First-principles data

Compound	Space group	Case	Method	Remark	Result
TaMo3	P4/mmm	-	GGA-PBEsol	-	C13 164.3 GPa; C33 459.4 GPa; C44 99.91 GPa; Poisson's ratio (Hill) 0.308; longitudinal sound velocity vl (polycrystalline) 5.845 km s⁻¹; polycrystalline transverse sound velocity 3.080 km s⁻¹
BeAg2I4	I-42m	-	GFN1-xTB (tight binding)	-	C13 14.81 GPa; C33 30.45 GPa; C44 9.24 GPa; Poisson's ratio (Hill) 0.314; longitudinal sound velocity vl (polycrystalline) 2.250 km s⁻¹; polycrystalline transverse sound velocity 1.171 km s⁻¹
Ta2AuZn	P4/mmm	-	GGA-PBEsol	-	C13 159.2 GPa; C33 268.4 GPa; C44 130.1 GPa; direction-averaged Drude plasma frequency 5.806 eV; bare in-plane plasma frequency ωp,ab 6.513 eV; c-axis Drude plasma frequency 4.037 eV
HgMg5S4Te2	R3	-	HISS	-	C13 35.76 GPa; C33 80.17 GPa; C44 16.01 GPa; Poisson's ratio (Hill) 0.344; longitudinal sound velocity vl (polycrystalline) 4.492 km s⁻¹; polycrystalline transverse sound velocity 2.190 km s⁻¹
MoFeGa	I4mm	-	GGA-PBEsol	doubtful	C13 196.7 GPa; C33 277.2 GPa; C44 145.9 GPa; Poisson's ratio (Hill) 0.307; longitudinal sound velocity vl (polycrystalline) 6.136 km s⁻¹; polycrystalline transverse sound velocity 3.237 km s⁻¹
MgCdZn2Te4	R3m	-	GGA-PBEsol	-	C13 28.20 GPa; C33 78.13 GPa; C44 14.32 GPa; Poisson's ratio (Hill) 0.327; longitudinal sound velocity vl (polycrystalline) 3.543 km s⁻¹; polycrystalline transverse sound velocity 1.797 km s⁻¹
HfCdGa2	P4/mmm	keeping the HfZnGa2 lattice	GGA-PBEsol	-	C13 109.5 GPa; C33 261.0 GPa; C44 74.67 GPa; Poisson's ratio (Hill) 0.297; longitudinal sound velocity vl (polycrystalline) 4.920 km s⁻¹; polycrystalline transverse sound velocity 2.642 km s⁻¹
NaGeAs	R3m	-	N12	-	C13 14.48 GPa; C33 52.47 GPa; C44 15.14 GPa; Poisson's ratio (Hill) 0.223; longitudinal sound velocity vl (polycrystalline) 4.051 km s⁻¹; polycrystalline transverse sound velocity 2.419 km s⁻¹
Ti2FeIrCo2Al2	P-4m2	-	r2SCAN meta-GGA	doubtful	C13 117.4 GPa; C33 296.3 GPa; C44 141.8 GPa; largest local magnetic moment (spin contribution) 1.120 Bohr magnetons; Poisson's ratio (Hill) 0.227; longitudinal sound velocity vl (polycrystalline) 6.330 km s⁻¹
FeNi2	I41/amd	-	GGA-PBEsol	-	C13 175.2 GPa; C33 299.4 GPa; C44 143.0 GPa; largest local magnetic moment (spin contribution) 2.672 Bohr magnetons; Poisson's ratio (Hill) 0.294; longitudinal sound velocity vl (polycrystalline) 6.332 km s⁻¹
Ba2ZnAl	R3m	-	GGA-PBEsol	-	C13 5.88 GPa; C33 24.72 GPa; C44 2.39 GPa; direction-averaged Drude plasma frequency 2.503 eV; bare in-plane plasma frequency ωp,ab 2.753 eV; directionally averaged resistivity–mean free path product 24.42 10⁻¹⁶ Ω m²
ScAuAg	I4mm	-	GGA-PBEsol	-	C13 86.38 GPa; C33 217.7 GPa; C44 59.59 GPa; Poisson's ratio (Hill) 0.327